AgCuIn2I4 (I-42m), element: Cu by PET-MAD, harmonic (on a structure that the potential relaxed and DFT didn't) -> upper edge divided by lower edge of the lowest-frequency gap in the phonon spectrum computed with a machine-learning force field (1 without a gap) 1.08, MLIP zero-point energy E_ZPE 11.5 meV atom⁻¹, vibrational contribution to the entropy at T = 298 K (ML potential) 480.8 J/(mol K), harmonic heat capacity at 298 K by a learned potential 197.6 J/(mol K), centroid of the Cu partial VDOS from a machine-learned force field (MLFF) 81 1/cm
Al4CrO5(OH)5 (Cm) by a learned potential, harmonic, on a structure that the potential relaxed and DFT didn't -> upper edge divided by lower edge of the lowest-frequency gap in the phonon spectrum computed with a machine-learning force field (1 without a gap) 1.36, MLIP zero-point energy E_ZPE 144.9 meV atom⁻¹, vibrational contribution to the entropy at T = 298 K (ML potential) 176 J/(mol K)
V2H (P42/nnm), element: H by PET-MAD, harmonic (on a structure that the potential relaxed and DFT didn't) -> upper edge divided by lower edge of the lowest-frequency gap in the phonon spectrum computed with a machine-learning force field (1 without a gap) 3.14, MLIP zero-point energy E_ZPE 115.4 meV atom⁻¹, vibrational contribution to the entropy at T = 298 K (ML potential) 58.5 J/(mol K), harmonic heat capacity at 298 K by a learned potential 47.4 J/(mol K), centroid of the H partial VDOS from a machine-learned force field (MLFF) 1451 1/cm, rms displacement of H along one axis at 298 K from a machine-learned potential 0.148 Å
Ba2ScGaO5 (Imma) by a learned potential, harmonic, on a structure that the potential relaxed and DFT didn't -> upper edge divided by lower edge of the lowest-frequency gap in the phonon spectrum computed with a machine-learning force field (1 without a gap) 1.03, MLIP zero-point energy E_ZPE 55.7 meV atom⁻¹, vibrational contribution to the entropy at T = 298 K (ML potential) 213.3 J/(mol K)
K2NbClF6 (Fmm2) by PET-MAD, harmonic (on a structure that the potential relaxed and DFT didn't) -> upper edge divided by lower edge of the lowest-frequency gap in the phonon spectrum computed with a machine-learning force field (1 without a gap) 1.08, MLIP zero-point energy E_ZPE 46.7 meV atom⁻¹, vibrational contribution to the entropy at T = 298 K (ML potential) 296 J/(mol K), harmonic heat capacity at 298 K by a learned potential 213 J/(mol K)
La7Pt4As6 (R-3m) by PET-OMat, harmonic (on a structure that the potential relaxed and DFT didn't) -> upper edge divided by lower edge of the lowest-frequency gap in the phonon spectrum computed with a machine-learning force field (1 without a gap) 1, MLIP zero-point energy E_ZPE 20.6 meV atom⁻¹, vibrational contribution to the entropy at T = 298 K (ML potential) 734 J/(mol K), harmonic heat capacity at 298 K by a learned potential 413 J/(mol K)
MgNbGe (Pnma), element: Ge by a learned potential, harmonic, on a structure that the potential relaxed and DFT didn't -> upper edge divided by lower edge of the lowest-frequency gap in the phonon spectrum computed with a machine-learning force field (1 without a gap) 1.05, MLIP zero-point energy E_ZPE 38.5 meV atom⁻¹, vibrational contribution to the entropy at T = 298 K (ML potential) 85.5 J/(mol K), centroid of the Ge partial VDOS from a machine-learned force field (MLFF) 182 1/cm, rms displacement of Ge along one axis at 298 K from a machine-learned potential 0.074 Å
ReO2Cl2 (C2/m) by a learned potential, harmonic, on a structure that the potential relaxed and DFT didn't -> upper edge divided by lower edge of the lowest-frequency gap in the phonon spectrum computed with a machine-learning force field (1 without a gap) 1.1, MLIP zero-point energy E_ZPE 56.6 meV atom⁻¹, vibrational contribution to the entropy at T = 298 K (ML potential) 133.5 J/(mol K)
KMnVO4 (Pca21) by a learned potential, harmonic, on a structure that the potential relaxed and DFT didn't -> upper edge divided by lower edge of the lowest-frequency gap in the phonon spectrum computed with a machine-learning force field (1 without a gap) 1.04, MLIP zero-point energy E_ZPE 63.1 meV atom⁻¹, vibrational contribution to the entropy at T = 298 K (ML potential) 175.0 J/(mol K)
RbIBr2 (C2/m) by a learned potential, harmonic, on a structure that the potential relaxed and DFT didn't -> upper edge divided by lower edge of the lowest-frequency gap in the phonon spectrum computed with a machine-learning force field (1 without a gap) 1.15, MLIP zero-point energy E_ZPE 15.0 meV atom⁻¹, vibrational contribution to the entropy at T = 298 K (ML potential) 211.2 J/(mol K)
PbThF8 (P-4) by PET-MAD, harmonic (on a structure that the potential relaxed and DFT didn't) -> upper edge divided by lower edge of the lowest-frequency gap in the phonon spectrum computed with a machine-learning force field (1 without a gap) 1, MLIP zero-point energy E_ZPE 46.3 meV atom⁻¹, vibrational contribution to the entropy at T = 298 K (ML potential) 258 J/(mol K), harmonic heat capacity at 298 K by a learned potential 217 J/(mol K)
SrMo2O4 (P2_1/m), element: Mo by PET-OMat, harmonic, on a structure that the potential relaxed and DFT didn't -> upper edge divided by lower edge of the lowest-frequency gap in the phonon spectrum computed with a machine-learning force field (1 without a gap) 1.12, MLIP zero-point energy E_ZPE 59.0 meV atom⁻¹, vibrational contribution to the entropy at T = 298 K (ML potential) 146.3 J/(mol K), centroid of the Mo partial VDOS from a machine-learned force field (MLFF) 224 1/cm, mean force constant ⟨F⟩ of molybdenum calculated with a machine-learning interatomic potential 354 N/m, rms displacement of Mo along one axis at 0 K from a machine-learned potential 0.0324 Å